Cu₃Sn (P6₃/mmc), +1.5% shear deformation between [0001] and [112̄0] by r2SCAN meta-GGA (remark: doubtful) => DOS within ~0.2 eV of EF 0.279 states/eV per atom
Rb2NaPbF6 (I4/m) by HSE06 hybrid DFT => maximum absolute local magnetic moment on Pb (atomic-sphere integration) 0.19 μB, maximum absolute local magnetic moment on F (atomic-sphere integration) 0.10 μB
MnPdTeO₆ (P3̄1c) by r²SCAN+U => mass density 6.09 g cm⁻³, energy relative to competing phases -5 meV per atom
face-centered cubic Ag(100) deposited on rock-salt LiF(100) by r²SCAN+rVV10 (remark: this method failed a lab check: work of separation) => work of separation 0.470 J/m2